Simulation summary

## CsLiN2H4S2O6 (P-1)
r²SCAN results
electric field gradient (EFG) Vzz at cesium nuclei: -2.79 ×10²¹ V/m²
η of the EFG at Cs: 0.74
Cs quadrupolar coupling magnitude: 0.232 MHz
highest nuclear quadrupole resonance frequency of cesium: 0.047 MHz
electric field gradient (EFG) Vzz at lithium nuclei: 0.055 ×10²¹ V/m²
η of the EFG at Li: 0.15

## Mg3PtIn3Ge2 (P-62m)
r²SCAN results
electric field gradient (EFG) Vzz at magnesium nuclei: -1.06 ×10²¹ V/m²
η of the EFG at Mg: 0.09
Mg quadrupolar coupling magnitude: 5.09 MHz
highest nuclear quadrupole resonance frequency of magnesium: 1.52 MHz
electric field gradient (EFG) Vzz at indium nuclei: 5.76 ×10²¹ V/m²
η of the EFG at In: 0.84

## MgHf3Pd4 (P4/mmm)
r²SCAN results
electric field gradient (EFG) Vzz at magnesium nuclei: 0.09 ×10²¹ V/m²
η of the EFG at Mg: 0.00
Mg quadrupolar coupling magnitude: 0.444 MHz
highest nuclear quadrupole resonance frequency of magnesium: 0.133 MHz
electric field gradient (EFG) Vzz at palladium nuclei: -0.19 ×10²¹ V/m²
η of the EFG at Pd: 0.68

## TaNb5C4 (C2/m)
r²SCAN results
electric field gradient (EFG) Vzz at tantalum nuclei: -1.47 ×10²¹ V/m²
η of the EFG at Ta: 0.48
Ta quadrupolar coupling magnitude: 113 MHz
highest nuclear quadrupole resonance frequency of tantalum: 23.6 MHz

## Tl3AcAs2O6 (P-3m1)
r²SCAN results
electric field gradient (EFG) Vzz at oxygen nuclei: 8.07 ×10²¹ V/m²
η of the EFG at O: 0.03
O quadrupolar coupling magnitude: 4.99 MHz
highest nuclear quadrupole resonance frequency of oxygen: 1.50 MHz

## ZrFeAl3 (Pnma)
r²SCAN results
electric field gradient (EFG) Vzz at zirconium nuclei: 7.46 ×10²¹ V/m²
η of the EFG at Zr: 0.06
Zr quadrupolar coupling magnitude: 31.8 MHz
highest nuclear quadrupole resonance frequency of zirconium: 9.52 MHz
electric field gradient (EFG) Vzz at iron nuclei: 0.82 ×10²¹ V/m²
η of the EFG at Fe: 0.19

## pabstite (BaSnSi3O9)
r²SCAN results
electric field gradient (EFG) Vzz at silicon nuclei: 2.74 ×10²¹ V/m²
η of the EFG at Si: 0.51

## Sc2S3 (P-3m1)
r²SCAN+rVV10 results
electric field gradient (EFG) Vzz at scandium nuclei: 1.57 ×10²¹ V/m²
η of the EFG at Sc: 0.00
Sc quadrupolar coupling magnitude: 8.38 MHz
highest nuclear quadrupole resonance frequency of scandium: 1.80 MHz

## CdZnS2 (P-4m2)
r²SCAN results
electric field gradient (EFG) Vzz at sulfur nuclei: -1.94 ×10²¹ V/m²
η of the EFG at S: 0.43
S quadrupolar coupling magnitude: 3.25 MHz
highest nuclear quadrupole resonance frequency of sulfur: 1.68 MHz

## HfV2Ni4As4 (Pm)
r²SCAN results
electric field gradient (EFG) Vzz at hafnium nuclei: -12.2 ×10²¹ V/m²
η of the EFG at Hf: 0.75
Hf quadrupolar coupling magnitude: 995 MHz
highest nuclear quadrupole resonance frequency of hafnium: 200 MHz

## Ti4ZnC2 (Cmcm)
r²SCAN results
electric field gradient (EFG) Vzz at zinc nuclei: -2.37 ×10²¹ V/m²
η of the EFG at Zn: 0.75
Zn quadrupolar coupling magnitude: 7.00 MHz
highest nuclear quadrupole resonance frequency of zinc: 1.93 MHz
electric field gradient (EFG) Vzz at carbon nuclei: 0.34 ×10²¹ V/m²
η of the EFG at C: 0.46

## SrLaMg10 (Pmmm)
r²SCAN results
electric field gradient (EFG) Vzz at strontium nuclei: 0.85 ×10²¹ V/m²
η of the EFG at Sr: 0.83
Sr quadrupolar coupling magnitude: 6.25 MHz
highest nuclear quadrupole resonance frequency of strontium: 0.981 MHz
electric field gradient (EFG) Vzz at lanthanum nuclei: 1.24 ×10²¹ V/m²
η of the EFG at La: 0.06

## PdSeS (P212121)
r²SCAN+rVV10 results
electric field gradient (EFG) Vzz at selenium nuclei: 40.1 ×10²¹ V/m²
η of the EFG at Se: 0.41
electric field gradient (EFG) Vzz at sulfur nuclei: 17.1 ×10²¹ V/m²
η of the EFG at S: 0.58
S quadrupolar coupling magnitude: 28.8 MHz
highest nuclear quadrupole resonance frequency of sulfur: 15.2 MHz

## ZrPdSi (Pnma)
r²SCAN results
electric field gradient (EFG) Vzz at zirconium nuclei: -3.50 ×10²¹ V/m²
η of the EFG at Zr: 0.15
Zr quadrupolar coupling magnitude: 14.9 MHz
highest nuclear quadrupole resonance frequency of zirconium: 4.45 MHz
electric field gradient (EFG) Vzz at silicon nuclei: 2.02 ×10²¹ V/m²
η of the EFG at Si: 0.16

## Ca3Rh3Si2 (Pnma)
r²SCAN results
electric field gradient (EFG) Vzz at silicon nuclei: 2.38 ×10²¹ V/m²
η of the EFG at Si: 0.84

## Sr5(BO3)3Br (C2221)
r²SCAN results
electric field gradient (EFG) Vzz at bromine nuclei: -4.06 ×10²¹ V/m²
η of the EFG at Br: 0.03
Br quadrupolar coupling magnitude: 30.3 MHz
highest nuclear quadrupole resonance frequency of bromine: 15.2 MHz

## AgBiMgCl6 (P-31c)
r²SCAN+rVV10 results
electric field gradient (EFG) Vzz at magnesium nuclei: 0.013 ×10²¹ V/m²
η of the EFG at Mg: 0.00
Mg quadrupolar coupling magnitude: 0.064 MHz
highest nuclear quadrupole resonance frequency of magnesium: 0.019 MHz
electric field gradient (EFG) Vzz at chlorine nuclei: -9.53 ×10²¹ V/m²
η of the EFG at Cl: 0.67

## Ba2YTaO6 (C2/m)
r²SCAN results
electric field gradient (EFG) Vzz at tantalum nuclei: 0.63 ×10²¹ V/m²
η of the EFG at Ta: 0.75
Ta quadrupolar coupling magnitude: 48.4 MHz
highest nuclear quadrupole resonance frequency of tantalum: 9.76 MHz

## Zr3VFe4 (P4/mmm)
r²SCAN results
electric field gradient (EFG) Vzz at vanadium nuclei: -0.59 ×10²¹ V/m²
η of the EFG at V: 0.00
V quadrupolar coupling magnitude: 0.743 MHz
highest nuclear quadrupole resonance frequency of vanadium: 0.159 MHz

## C2O5F2 (P41212)
r²SCAN+rVV10 results
electric field gradient (EFG) Vzz at carbon nuclei: -2.51 ×10²¹ V/m²
η of the EFG at C: 0.33
electric field gradient (EFG) Vzz at fluorine nuclei: 25.9 ×10²¹ V/m²
η of the EFG at F: 0.28

## Na2SrGeI6 (R3)
r²SCAN+rVV10 results
electric field gradient (EFG) Vzz at strontium nuclei: 0.184 ×10²¹ V/m²
η of the EFG at Sr: 0.00
Sr quadrupolar coupling magnitude: 1.36 MHz
highest nuclear quadrupole resonance frequency of strontium: 0.226 MHz
electric field gradient (EFG) Vzz at germanium nuclei: -0.046 ×10²¹ V/m²
η of the EFG at Ge: 0.00

## Ti2NbPtN (P4/mmm)
r²SCAN results
electric field gradient (EFG) Vzz at titanium nuclei: -7.44 ×10²¹ V/m²
η of the EFG at Ti: 0.35
Ti quadrupolar coupling magnitude: 44.4 MHz
highest nuclear quadrupole resonance frequency of titanium: 9.41 MHz
electric field gradient (EFG) Vzz at niobium nuclei: -12.5 ×10²¹ V/m²
η of the EFG at Nb: 0.00

## BaMg5Ga3 (Cmcm)
r²SCAN results
electric field gradient (EFG) Vzz at barium nuclei: 1.51 ×10²¹ V/m²
η of the EFG at Ba: 0.24
Ba quadrupolar coupling magnitude: 8.62 MHz
highest nuclear quadrupole resonance frequency of barium: 4.35 MHz

## Y4Mn7Ge6 (Im-3m)
r²SCAN results
electric field gradient (EFG) Vzz at yttrium nuclei: 4.76 ×10²¹ V/m²
η of the EFG at Y: 0.00
electric field gradient (EFG) Vzz at germanium nuclei: 2.93 ×10²¹ V/m²
η of the EFG at Ge: 0.35
Ge quadrupolar coupling magnitude: 13.9 MHz
highest nuclear quadrupole resonance frequency of germanium: 2.29 MHz

## GdCo5P3 (Pnma)
r²SCAN results
electric field gradient (EFG) Vzz at gadolinium nuclei: -3.20 ×10²¹ V/m²
η of the EFG at Gd: 0.86
Gd quadrupolar coupling magnitude: 98.2 MHz
highest nuclear quadrupole resonance frequency of gadolinium: 54.8 MHz

## Ba3AlGe3 (Imm2)
r²SCAN results
electric field gradient (EFG) Vzz at aluminum nuclei: -0.76 ×10²¹ V/m²
η of the EFG at Al: 0.98
Al quadrupolar coupling magnitude: 2.68 MHz
highest nuclear quadrupole resonance frequency of aluminum: 0.712 MHz

## La2Ir4AlSn3 (P-4m2)
r²SCAN results
electric field gradient (EFG) Vzz at lanthanum nuclei: 4.46 ×10²¹ V/m²
η of the EFG at La: 0.08
La quadrupolar coupling magnitude: 22.2 MHz
highest nuclear quadrupole resonance frequency of lanthanum: 4.75 MHz
electric field gradient (EFG) Vzz at aluminum nuclei: -0.65 ×10²¹ V/m²
η of the EFG at Al: 0.00

## Ba2Ag2Au4Al (I4/mmm)
r²SCAN results
electric field gradient (EFG) Vzz at barium nuclei: 0.38 ×10²¹ V/m²
η of the EFG at Ba: 0.00
Ba quadrupolar coupling magnitude: 2.15 MHz
highest nuclear quadrupole resonance frequency of barium: 1.08 MHz
electric field gradient (EFG) Vzz at silver nuclei: -5.11 ×10²¹ V/m²
η of the EFG at Ag: 0.00

## Nb2Te3O11 (P21212)
r²SCAN results
electric field gradient (EFG) Vzz at niobium nuclei: -3.52 ×10²¹ V/m²
η of the EFG at Nb: 0.32
Nb quadrupolar coupling magnitude: 27.3 MHz
highest nuclear quadrupole resonance frequency of niobium: 4.51 MHz

## Li3PdGa3O8 (R-3m)
r²SCAN results
electric field gradient (EFG) Vzz at lithium nuclei: 0.063 ×10²¹ V/m²
η of the EFG at Li: 0.45
Li quadrupolar coupling magnitude: 0.061 MHz
highest nuclear quadrupole resonance frequency of lithium: 0.031 MHz
electric field gradient (EFG) Vzz at gallium nuclei: 2.42 ×10²¹ V/m²
η of the EFG at Ga: 0.23

## Li5PaS5 (C2/m)
r²SCAN results
electric field gradient (EFG) Vzz at protactinium nuclei: 13.8 ×10²¹ V/m²
η of the EFG at Pa: 0.25

## BaRhIn (C2/m)
r²SCAN results
electric field gradient (EFG) Vzz at indium nuclei: 15.9 ×10²¹ V/m²
η of the EFG at In: 0.38
In quadrupolar coupling magnitude: 296 MHz
highest nuclear quadrupole resonance frequency of indium: 48.7 MHz